Simulation summary

Pm₂(CN₂)S₂ in C2/m was studied in DFT-r2SCAN (remark: 4f levels left out), where its E_hull equals 0.0 meV per atom and its D_calc equals 4.98 g cm⁻³.
Tl₂InI₅ in Cm was studied in r2SCAN+rVV10, where its E_hull equals 92 meV per atom, its E_coh equals 2.42 eV/atom, its D_calc equals 5.28 g cm⁻³ and its spin-orbit-corrected formation energy per atom equals -0.539 eV/atom.
Ag₆InF₁₂ in R3̄ was studied in DFT-r2SCAN, where its E_hull equals 9 meV per atom, its E_coh equals 3.18 eV/atom and its D_calc equals 5.83 g cm⁻³.
Within DFT-r2SCAN, RaGeTeO₆ in P6̄c2 is found to have an E_hull of 0.0 meV per atom, an E_coh of 4.67 eV/atom, a D_calc of 6.33 g cm⁻³ and a spin-orbit-corrected formation energy per atom of -1.919 eV/atom.
Within r2SCAN+rVV10, C₃₂H₄₀N₂S₂ in P1̄ is found to have an E_hull of 115 meV per atom, an E_coh of 4.76 eV/atom and a D_calc of 1.30 g cm⁻³.
Within r2SCAN+U+rVV10, KMgMoCl₆ in P3̄1c is found to have an E_hull of 3 meV per atom and a D_calc of 2.54 g cm⁻³.
Rb₂Ga₂Si₃O₁₀ in C2 was studied in DFT-r2SCAN, where its E_hull equals 0.0 meV per atom, its E_coh equals 5.57 eV/atom and its D_calc equals 3.52 g cm⁻³.
NaLi₂BP₂O₈ in P1̄ was studied in DFT-r2SCAN, where its E_hull equals 0.0 meV per atom, its E_coh equals 5.38 eV/atom and its D_calc equals 2.69 g cm⁻³. In experiments on it, the density is 2.684 g/cm³ (triclinic, single crystal, from X-ray cell).
C₁₆H₁₄Ag₂CuN₆ in C2/c was studied in r2SCAN+rVV10, where its E_hull equals 278 meV per atom, its E_coh equals 4.91 eV/atom and its D_calc equals 2.11 g cm⁻³.
SrInSe₂ in P1 was studied in r2SCAN+rVV10, where its E_hull equals 113 meV per atom, its E_coh equals 3.91 eV/atom and its D_calc equals 4.76 g cm⁻³.
MgFeAlO₄ in P4₁22 was studied in r2SCAN+U, where its E_hull equals 48 meV per atom and its D_calc equals 4.08 g cm⁻³.
Na₄CaP₂ in R3̄m was studied in DFT-r2SCAN, where its E_hull equals 68 meV per atom, its E_coh equals 2.51 eV/atom and its D_calc equals 2.05 g cm⁻³.
AlSiAs₃ in Pnma was studied in DFT-r2SCAN, where its E_hull equals 74 meV per atom, its E_coh equals 3.62 eV/atom and its D_calc equals 4.56 g cm⁻³.
Ag₂ScInS₄ in I4̄ was studied in DFT-r2SCAN, where its E_hull equals 75 meV per atom, its E_coh equals 3.93 eV/atom and its D_calc equals 4.29 g cm⁻³.
Within DFT-r2SCAN, BaPtH6 in R-3m is found to have an E_hull of 0.0 meV per atom, an E_coh of 3.27 eV/atom, a D_calc of 5.89 g cm⁻³ and a spin-orbit-corrected formation energy per atom of -0.554 eV/atom.
Within r2SCAN+rVV10, C₁₃H₁₄Cl₂N₄OZn in P2/c is found to have an E_hull of 174 meV per atom, an E_coh of 4.80 eV/atom and a D_calc of 1.79 g cm⁻³.
Cs2KCoF6 in Immm was studied in r2SCAN+U, where its E_hull equals 0.0 meV per atom and its D_calc equals 4.35 g cm⁻³.
Within DFT-r2SCAN, Cs₂NaC₆N₉ in P6₃/m is found to have an E_hull of 118 meV per atom, an E_coh of 5.20 eV/atom and a D_calc of 2.58 g cm⁻³.
Within DFT-r2SCAN, KBaAu₃H₆ in R3 is found to have an E_hull of 74 meV per atom, an E_coh of 2.73 eV/atom, a D_calc of 5.20 g cm⁻³ and a spin-orbit-corrected formation energy per atom of -0.264 eV/atom.
Within DFT-r2SCAN, CuInHfSeS2 in Cmcm is found to have an E_hull of 105 meV per atom, an E_coh of 4.54 eV/atom, a D_calc of 6.25 g cm⁻³ and a spin-orbit-corrected formation energy per atom of -1.020 eV/atom.
Li₂AgOsCl₈ in P1̄ was studied in r2SCAN+rVV10, where its E_hull equals 42 meV per atom, its E_coh equals 3.26 eV/atom, its D_calc equals 3.67 g cm⁻³ and its spin-orbit-corrected formation energy per atom equals -1.139 eV/atom.
Within r2SCAN+U+rVV10, CsTiCl₃ in C2/m is found to have an E_hull of 0.0 meV per atom and a D_calc of 3.43 g cm⁻³.
NaLiCoBr₄ in I4̄ was studied in r2SCAN+U+rVV10, where its E_hull equals 65 meV per atom and its D_calc equals 3.37 g cm⁻³.
Sr₄BiTe₂Br in I4/mmm was studied in r2SCAN+rVV10, where its E_hull equals 20 meV per atom, its E_coh equals 3.93 eV/atom, its D_calc equals 5.05 g cm⁻³ and its spin-orbit-corrected formation energy per atom equals -1.820 eV/atom.